We ran r2SCAN with HSE06 band edges on the hydrogen interstitial in K5Na3Mo4O16 [P1] and found that its E_ZPL (hole capture, initial charge -1) is 4.25 eV, its reorganization energy for hole capture by the q = -1 defect is 2.35 eV, its luminescence band maximum for radiative capture of a hole by the defect with charge -1 is 1.90 eV and its PL band width W(300 K) for hole capture by the -1 state is 0.87 eV.
When interstitial O in Ga4TiO8 [C2/m] is calculated with r2SCAN with HSE06 band edges, the no-phonon line energy for electron trapping by the defect in charge state -1 is 2.34 eV, the relaxation energy for electron capture in charge state -1 is 1.43 eV, the average phonon energy ⟨ħω⟩ for electron trapping at a defect of charge -1 is 70 meV, the lower limit on the Huang–Rhys factor for electron capture by a center of charge -1 is 20.5, the classical NMP barrier (e⁻ capture, initial charge state -1) is 0.14 eV and the photoluminescence peak energy for radiative recombination of a conduction-band electron with the defect in charge state -1 is 0.91 eV.
We ran r2SCAN with HSE06 band edges on N on O's site in SrHfO3 [Pnma] (site 8d at 0.22 0.54 0.72) (remark: further charges may be stable) and found that its no-phonon line energy for electron trapping by the defect in charge state 0 is 3.63 eV, its relaxation energy for electron capture in charge state 0 is 1.25 eV, its average phonon energy ⟨ħω⟩ for electron trapping at a defect of charge 0 is 51 meV, its lower limit on the Huang–Rhys factor for electron capture by a center of charge 0 is 24.6 and its photoluminescence peak energy for radiative recombination of a conduction-band electron with the defect in charge state 0 is 2.38 eV.
When the tantalum interstitial in Si2(CN2)N2 [Aea2] is calculated with r2SCAN with HSE06 band edges (remark: further charges may be stable), the no-phonon line energy for electron trapping by the defect in charge state 0 is 2.75 eV, the relaxation energy for electron capture in charge state 0 is 0.82 eV, the average phonon energy ⟨ħω⟩ for electron trapping at a defect of charge 0 is 97 meV, the lower limit on the Huang–Rhys factor for electron capture by a center of charge 0 is 8.4, the classical NMP barrier (e⁻ capture, initial charge state 0) is 1.15 eV and the photoluminescence peak energy for radiative recombination of a conduction-band electron with the defect in charge state 0 is 1.94 eV.
When the hydrogen interstitial in ordered BeTe0.75Se0.25 [P-4m2] is calculated with r2SCAN with HSE06 band edges, the no-phonon line energy for electron trapping by the defect in charge state +1 is 1.34 eV, the relaxation energy for electron capture in charge state +1 is 0.86 eV, the average phonon energy ⟨ħω⟩ for electron trapping at a defect of charge +1 is 85 meV, the lower limit on the Huang–Rhys factor for electron capture by a center of charge +1 is 10.1 and the classical NMP barrier (e⁻ capture, initial charge state +1) is 0.07 eV.
When Nb vacancy in Ba2AlNbO6 [Fm-3m] is calculated with r2SCAN with HSE06 band edges, the no-phonon line energy for electron trapping by the defect in charge state -4 is 2.53 eV, the relaxation energy for electron capture in charge state -4 is 0.52 eV, the average phonon energy ⟨ħω⟩ for electron trapping at a defect of charge -4 is 69 meV, the lower limit on the Huang–Rhys factor for electron capture by a center of charge -4 is 7.6, the classical NMP barrier (e⁻ capture, initial charge state -4) is 1.94 eV and the photoluminescence peak energy for radiative recombination of a conduction-band electron with the defect in charge state -4 is 2.01 eV.
When N vacancy in C4H7ClN2Na2O4S [Imma] is calculated with r2SCAN+rVV10 with HSE06 band edges, the no-phonon line energy for electron trapping by the defect in charge state +1 is 2.64 eV, the relaxation energy for electron capture in charge state +1 is 1.27 eV, the average phonon energy ⟨ħω⟩ for electron trapping at a defect of charge +1 is 76 meV, the lower limit on the Huang–Rhys factor for electron capture by a center of charge +1 is 16.8, the classical NMP barrier (e⁻ capture, initial charge state +1) is 0.37 eV and the photoluminescence peak energy for radiative recombination of a conduction-band electron with the defect in charge state +1 is 1.37 eV.
When a tellurium-on-scandium antisite defect in Sc(TeO3)F [Pnna] (4d position, fractional coordinates 0.07, 0.25, 0.25) is calculated with r2SCAN with HSE06 band edges (remark: further charges may be stable), the E_ZPL (hole capture, initial charge -1) is 2.72 eV, the reorganization energy for hole capture by the q = -1 defect is 1.23 eV, the avg. phonon energy (h⁺ capture at q = -1) is 51 meV, the lower limit on the Huang–Rhys factor for hole capture by a center of charge -1 is 24.3, the ΔEb (classical, nonradiative hole capture, q = -1) is 0.45 eV and the luminescence band maximum for radiative capture of a hole by the defect with charge -1 is 1.49 eV.
When chlorine incorporated on the oxygen sublattice in ZnTaO3F [P-1] (Wyckoff position 2i (0.21, 0.38, 0.9)) is calculated with r2SCAN with HSE06 band edges, the E_ZPL (hole capture, initial charge 0) is 4.87 eV, the reorganization energy for hole capture by the q = 0 defect is 0.77 eV, the avg. phonon energy (h⁺ capture at q = 0) is 80 meV, the lower limit on the Huang–Rhys factor for hole capture by a center of charge 0 is 9.6, the ΔEb (classical, nonradiative hole capture, q = 0) is 5.46 eV and the luminescence band maximum for radiative capture of a hole by the defect with charge 0 is 4.10 eV.
We ran r2SCAN with HSE06 band edges on Li on Sr's site in Aurivillius-phase SrBi2Ta2O9 [Cmc21] and found that its no-phonon line energy for electron trapping by the defect in charge state 0 is 2.92 eV, its relaxation energy for electron capture in charge state 0 is 1.26 eV, its average phonon energy ⟨ħω⟩ for electron trapping at a defect of charge 0 is 52 meV, its lower limit on the Huang–Rhys factor for electron capture by a center of charge 0 is 24.0, its classical NMP barrier (e⁻ capture, initial charge state 0) is 0.54 eV and its photoluminescence peak energy for radiative recombination of a conduction-band electron with the defect in charge state 0 is 1.66 eV.
When the oxygen self-interstitial in M-type LuTaO4 is calculated with r2SCAN with HSE06 band edges (remark: further charges may be stable), the no-phonon line energy for electron trapping by the defect in charge state 0 is 2.88 eV and the classical NMP barrier (e⁻ capture, initial charge state 0) is 0.00 eV.
We ran r2SCAN with HSE06 band edges on nickel incorporated on the zirconium sublattice in tetragonal ZrO2 (remark: further charges may be stable) and found that its no-phonon line energy for electron trapping by the defect in charge state -1 is 3.39 eV, its relaxation energy for electron capture in charge state -1 is 1.00 eV, its average phonon energy ⟨ħω⟩ for electron trapping at a defect of charge -1 is 54 meV, its lower limit on the Huang–Rhys factor for electron capture by a center of charge -1 is 18.4, its classical NMP barrier (e⁻ capture, initial charge state -1) is 1.43 eV and its photoluminescence peak energy for radiative recombination of a conduction-band electron with the defect in charge state -1 is 2.39 eV.
We ran r2SCAN with HSE06 band edges on zirconium incorporated on the lanthanum sublattice in Ca2LaNbO6 [Pc] (remark: further charges may be stable) and found that its E_ZPL (hole capture, initial charge 0) is 4.16 eV, its reorganization energy for hole capture by the q = 0 defect is 0.97 eV, its avg. phonon energy (h⁺ capture at q = 0) is 71 meV, its lower limit on the Huang–Rhys factor for hole capture by a center of charge 0 is 13.7, its ΔEb (classical, nonradiative hole capture, q = 0) is 2.61 eV and its luminescence band maximum for radiative capture of a hole by the defect with charge 0 is 3.19 eV.
We ran r2SCAN with HSE06 band edges on an yttrium vacancy in YOF [P2_1/c] and found that its no-phonon line energy for electron trapping by the defect in charge state -2 is 3.98 eV, its relaxation energy for electron capture in charge state -2 is 1.32 eV, its average phonon energy ⟨ħω⟩ for electron trapping at a defect of charge -2 is 49 meV, its lower limit on the Huang–Rhys factor for electron capture by a center of charge -2 is 27.2, its classical NMP barrier (e⁻ capture, initial charge state -2) is 1.34 eV and its photoluminescence peak energy for radiative recombination of a conduction-band electron with the defect in charge state -2 is 2.66 eV.
When the potassium self-interstitial in K3(CO3)F [R-3c] is calculated with r2SCAN with HSE06 band edges (remark: further charges may be stable), the E_ZPL (hole capture, initial charge 0) is 5.04 eV, the reorganization energy for hole capture by the q = 0 defect is 2.00 eV, the avg. phonon energy (h⁺ capture at q = 0) is 96 meV, the lower limit on the Huang–Rhys factor for hole capture by a center of charge 0 is 20.8 and the luminescence band maximum for radiative capture of a hole by the defect with charge 0 is 3.04 eV.
When the sulfur self-interstitial in perovskite BaZrS3 is calculated with r2SCAN+rVV10 with HSE06 band edges (remark: further charges may be stable), the E_ZPL (hole capture, initial charge +1) is 1.02 eV and the reorganization energy for hole capture by the q = +1 defect is 0.89 eV.